First-principles data

With r²SCAN, we obtain for Au3Mo3Se7I7 [R3, no. 146] a cell volume V (hexagonal axes, 60 atoms) of 2471 Å³ and a volume per atom of 41.19 Å³.